Computed values

ordered Ca3Sb1.5As0.5 (P2_1/c, monoclinic) | r2SCAN+rVV10 | EFG tensor eigenvalue V_zz for As 4.39 ×10²¹ V/m² | EFG asymmetry parameter η at the As site 0.97 | As NQCC (absolute value) 33.0 MHz | highest nuclear quadrupole resonance frequency of arsenic 18.9 MHz
ordered In0.125Ga0.875Sb (F-43m, cubic) | r2SCAN+rVV10 | EFG tensor eigenvalue V_zz for In 0.00 ×10²¹ V/m²
RbTlMgCl4 (P2_1/m, monoclinic) | r2SCAN+rVV10 | EFG tensor eigenvalue V_zz for Mg -0.34 ×10²¹ V/m² | EFG asymmetry parameter η at the Mg site 0.42 | Mg NQCC (absolute value) 1.62 MHz | highest nuclear quadrupole resonance frequency of magnesium 0.472 MHz
BaNi2SbAs (P4/nmm, tetragonal) | r2SCAN meta-GGA | EFG tensor eigenvalue V_zz for Ba -1.17 ×10²¹ V/m² | EFG asymmetry parameter η at the Ba site 0.00 | Ba NQCC (absolute value) 6.65 MHz | highest nuclear quadrupole resonance frequency of barium 3.33 MHz | EFG tensor eigenvalue V_zz for Sb 7.87 ×10²¹ V/m² | EFG asymmetry parameter η at the Sb site 0.00
Ti2VNi9 (P4/mmm, tetragonal) | r2SCAN meta-GGA | EFG tensor eigenvalue V_zz for Ti -0.02 ×10²¹ V/m² | EFG tensor eigenvalue V_zz for V -1.63 ×10²¹ V/m² | EFG asymmetry parameter η at the V site 0.00 | V NQCC (absolute value) 2.04 MHz | highest nuclear quadrupole resonance frequency of vanadium 0.438 MHz
Y2SnTe (I4_1/amd, tetragonal) | r2SCAN+rVV10 | EFG tensor eigenvalue V_zz for Y -4.36 ×10²¹ V/m² | EFG asymmetry parameter η at the Y site 0.85 | EFG tensor eigenvalue V_zz for Sn -2.58 ×10²¹ V/m² | EFG asymmetry parameter η at the Sn site 0.00 | EFG tensor eigenvalue V_zz for Te 3.57 ×10²¹ V/m² | EFG asymmetry parameter η at the Te site 0.00
La3YCu2O8 (P4mm) | r2SCAN+U | EFG tensor eigenvalue V_zz for Y 4.48 ×10²¹ V/m² | EFG asymmetry parameter η at the Y site 0.00
NaCaZnScSi4O12 (C2, monoclinic) | r2SCAN meta-GGA | EFG tensor eigenvalue V_zz for Na 1.15 ×10²¹ V/m² | EFG asymmetry parameter η at the Na site 0.55 | Na NQCC (absolute value) 2.89 MHz | highest nuclear quadrupole resonance frequency of sodium 1.52 MHz | EFG tensor eigenvalue V_zz for Ca 4.66 ×10²¹ V/m² | EFG asymmetry parameter η at the Ca site 0.71
MnV2(PO4)3 (C2/c, monoclinic) | r2SCAN+U | EFG tensor eigenvalue V_zz for Mn -3.78 ×10²¹ V/m² | EFG asymmetry parameter η at the Mn site 0.07 | Mn NQCC (absolute value) 30.1 MHz | highest nuclear quadrupole resonance frequency of manganese 9.03 MHz | EFG tensor eigenvalue V_zz for V -7.83 ×10²¹ V/m² | EFG asymmetry parameter η at the V site 0.26
La2Al3Sn (Pmm2) | r2SCAN meta-GGA | EFG tensor eigenvalue V_zz for Sn -5.32 ×10²¹ V/m² | EFG asymmetry parameter η at the Sn site 0.01
Pr6Pd13Cd4 (Im-3m, cubic) | r2SCAN meta-GGA | EFG tensor eigenvalue V_zz for Cd 14.3 ×10²¹ V/m² | EFG asymmetry parameter η at the Cd site 0.00
La2AsTe (P4/mmm, tetragonal) | r2SCAN+rVV10 | EFG tensor eigenvalue V_zz for As 1.12 ×10²¹ V/m² | EFG asymmetry parameter η at the As site 0.00 | As NQCC (absolute value) 8.43 MHz | highest nuclear quadrupole resonance frequency of arsenic 4.22 MHz | EFG tensor eigenvalue V_zz for Te -1.54 ×10²¹ V/m² | EFG asymmetry parameter η at the Te site 0.00